Simulation summary

formula & symmetry & theory & remark & bulk over shear modulus & longitudinal sound speed [km/s] & transverse sound speed [km/s] & mean sound speed [km/s] & Debye temperature [K] & minimum lattice thermal conductivity [W/(m K)] \\
\hline
yttrium rhodium iridium phosphide (Y$_{2}$RhIr$_{3}$P$_{4}$) & P$\bar{4}$m2 & DFT-r2SCAN & metallic, and in good metals electrons carry most of the heat & 2.93 & 5.28 & 2.56 & 2.87 & 339 & 0.91 \\
Cr$_{2}$GeVS$_{6}$ & R3 & DFT-r2SCAN & - & 1.70 & 6.53 & 3.75 & 4.16 & 478 & 1.2 \\